1. Cd4SeS3 [Pmn21], interstitial S, in the growth that favours it most: r2SCAN+rVV10 with HSE06 band edges formation energy with Fermi level at valence band top (charge +2) 0.70 eV, formation energy with Fermi level at valence band top (charge +1) 0.93 eV, formation energy with Fermi level at valence band top (charge 0) 1.45 eV, formation energy with Fermi level at valence band top (charge -1) 4.03 eV, formation energy with Fermi level at valence band top (charge -2) 5.88 eV
2. ordered ScAs$_{0.75}$P$_{0.25}$ [Cmmm]: DFT-r2SCAN mean interband ε2 from 800 to 2500 nm 7.9
3. Ca2Au5Si [I4mm]: DFT-r2SCAN resistivity times mean free path along worst axis 44.6 ×10⁻¹⁶ Ω m²
4. Ni$_{3}$RhB$_{2}$ [C2/m]: DFT-r2SCAN electrons per atom (filled shells, Ni 3d) 8.8, band centre from the Fermi level (filled shells, Ni 3d) -2.37 eV, electrons per atom (filled shells, Rh 4d) 8.3, band centre from the Fermi level (filled shells, Rh 4d) -2.99 eV, electrons per atom (filled shells, B 2p) 2.6, band centre from the Fermi level (filled shells, B 2p) -4.71 eV
5. rock salt cesium fluoride [Fm-3m]: r2SCAN+D3 energy of formation -2.90 eV/atom; vs experimental value: formation enthalpy = -530.8 kJ/mol (B1, 298 K)
6. SrMg$_{7}$Zn$_{5}$ [Imm2]: DFT-r2SCAN field gradient Vzz (Sr) -1.20 ×10²¹ V/m², field gradient's asymmetry (Sr) 0.23, quadrupole coupling size (Sr) 8.85 MHz, highest NQR line (Sr) 1.47 MHz
7. Ba$_{3}$U$_{2}$VO$_{9}$ [P-3m1]: r2SCAN+U sizes of spin moments (with spin-orbit coupling, U) 0.89 μB, sizes of spin moments (with spin-orbit coupling, V) 2.09 μB
8. CaSnO3 [Pnma]: DFT-r2SCAN field gradient Vzz (Ca) -2.70 ×10²¹ V/m², field gradient's asymmetry (Ca) 0.17, quadrupole coupling size (Ca) 2.66 MHz, highest NQR line (Ca) 0.569 MHz, field gradient Vzz (Sn) -1.63 ×10²¹ V/m², field gradient's asymmetry (Sn) 0.95
9. antiperovskite Sc$_{3}$InC, mobile electrons: r2SCAN with spin–orbit coupling (remark: The undoped crystal's own electrons and holes change the coefficient by 10 μV/K or more up to 10²⁰ per cm³ at 300 K, up to 10²⁰ at 600 K and up to 10²¹ at 900 K, and the second set's often at heavier doping and lower temperature too. Those values hang on the overlap, and on giving electrons and holes the same relaxation time. r2SCAN can close a real gap. HSE06 gives these bands no gap) Seebeck coefficient at 600 K (doping 1e+18 per cm³) -25 μV/K, Seebeck coefficient at 600 K (doping 1e+19 per cm³) -28 μV/K, Seebeck coefficient at 600 K (doping 1e+20 per cm³) -47 μV/K, Seebeck coefficient at 600 K (doping 1e+21 per cm³) -75 μV/K
10. YRh$_{2}$PdB [P4/mmm]: DFT-r2SCAN resistivity times mean free path along worst axis 132 ×10⁻¹⁶ Ω m²
11. SrBeTh$_{2}$N$_{4}$ [Cmcm]: r2SCAN shifted to the HSE06 gap refractive index at long wavelengths 2.49, electronic permittivity 6.20, refractive index at 589 nm 2.64, birefringence at long wavelengths 0.070, birefringence at 589 nm 0.120, onset of direct absorption at 1 per μm 2.71 eV
12. Cu$_{5}$Au$_{6}$In [P2/m]: DFT-r2SCAN plasma frequency 7.66 eV, rms Fermi velocity 11.0 ×10⁵ m/s, resistivity times mean free path 9.47 ×10⁻¹⁶ Ω m², lowest plasma frequency 7.43 eV, highest plasma frequency 7.78 eV, resistivity times mean free path along best axis 9.18 ×10⁻¹⁶ Ω m²
13. calcium chloride, (101)-oriented film, slab thickness of about 14 Å: DFT-r2SCAN ionization energy 7.59 eV
14. HfTa$_{2}$Nb$_{2}$ [R-3m], (10-10) face, 10.9 Å thick film: PET-MAD-S 1.6 (machine-learned potential) surface energy 2.54 J/m2
15. orthorhombic Y2TiO5 [Pnma], at 300 K: DFT-r2SCAN cubic forces at classical thermal displacements percent of harmonic 14, four phonon percent of heat carrying phonons scattering 3, tunnelling percent of conductivity 7
16. V$_{6}$O$_{11}$ [P-1], (103) face, terminated by 2 O over 2 O and 2 O: DFT-r2SCAN work function 5.11 eV